{"compound": "Zn3SSe2", "space_group": "P3m1", "method": "LDA", "conventional cell volume (Z = 1) [Å³]": 124.5}
{"compound": "La4CuIn", "space_group": "P4/mmm", "method": "PBEsol", "conventional cell volume [Å³]": 171.7, "number of atoms in the cell": 6}
{"compound": "Ba3HfTiMnO9", "space_group": "P3m1", "method": "PET-OMat-S (machine-learned potential)", "volume of the conventional unit cell (15 atoms) [Å³]": 200.9}
{"compound": "AuHf2", "space_group": "I4/mmm, No. 139", "method": "PBEsol", "cell volume V [Å³]": 119.0, "number of formula units Z": 2, "volume per atom [Å³]": 19.83}
{"compound": "AlCuZr", "space_group": "P-62m, No. 189", "method": "PET-OMat-S (machine-learned potential)", "unit cell volume (Z = 3) [Å³]": 150.1, "volume per atom [Å³]": 16.68}
{"compound": "PdTe2", "space_group": "Pa-3, No. 205", "method": "PBEsol", "cell volume V (12 atoms) [Å³]": 284.0}
{"compound": "B1 LuS", "method": "PET-OMAD-S (machine-learned potential)", "unit cell volume [Å³]": 150.1, "number of atoms in the cell": 8}
{"compound": "Bi2CaTe4", "space_group": "R-3m, No. 166", "method": "r²SCAN", "unit cell volume (hexagonal axes, Z = 3) [Å³]": 749.3}
{"compound": "Sn2ZnCdNa4", "space_group": "C2/m, No. 12", "method": "LDA", "unit cell volume (16 atoms) [Å³]": 397.0}
{"compound": "C24H32N4O6", "space_group": "P-1, No. 2", "method": "r2SCAN+rVV10", "conventional cell volume [Å³]": 541.2, "number of atoms in the cell": 66}
{"compound": "GaCoMn", "space_group": "P-3m1, No. 164", "method": "r²SCAN", "conventional cell volume (Z = 2) [Å³]": 76.38}
{"compound": "2H-CuGaO2", "space_group": "P63/mmc", "method": "LDA", "unit cell volume (8 atoms) [Å³]": 85.83}
{"compound": "BaGeP", "space_group": "P-6m2, No. 187", "method": "HSE03", "cell volume V (Z = 1) [Å³]": 81.68}
{"compound": "PbScNa", "space_group": "F-43m, No. 216", "method": "r²SCAN", "unit-cell volume [Å³]": 350.9, "number of atoms in the cell": 12}
{"compound": "Ga2AlAsS3", "space_group": "Cm", "method": "MS2", "volume of the unit cell [Å³]": 318.3, "number of formula units Z": 2}
{"compound": "NbVO4", "space_group": "P2_1, No. 4", "method": "PBEsol", "cell volume V [Å³]": 129.6, "number of atoms in the cell": 12, "volume per atom [Å³]": 10.80}
{"compound": "CuYCsTe3", "space_group": "Cmcm, No. 63", "method": "optB86b-vdW", "cell volume (24 atoms) [Å³]": 813.1}
{"compound": "BeTlAlSe4", "space_group": "I-4", "method": "PBEsol", "volume of the conventional unit cell (Z = 2) [Å³]": 337.8}
{"compound": "Co6NbTi", "space_group": "P4/mmm, No. 123", "method": "PET-OMat-S (machine-learned potential)", "unit cell volume [Å³]": 94.07, "number of atoms in the cell": 8}
{"compound": "B2 AlPt", "space_group": "Pm-3m, No. 221", "method": "PET-OMat-S (machine-learned potential)", "unit cell volume [Å³]": 29.52, "number of atoms in the cell": 2}
{"compound": "YNiCu", "space_group": "Pmma", "method": "MACE-MPA-0 (machine-learned potential)", "unit-cell volume [Å³]": 108.4, "number of atoms in the cell": 6}
{"compound": "PtCo4Fe", "space_group": "P6/mmm, No. 191", "method": "r2SCAN+rVV10", "conventional cell volume [Å³]": 70.83, "number of atoms in the cell": 6}
{"compound": "AgGaP2SeS5", "space_group": "P1", "method": "MACE-MPA-0+D3(BJ) (machine-learned potential)", "cell volume V [Å³]": 206.4, "number of atoms in the cell": 10}
{"compound": "NbTi2Zr2N5", "space_group": "C2/m, No. 12", "method": "rev-vdW-DF2", "volume of the conventional unit cell (Z = 2) [Å³]": 217.4}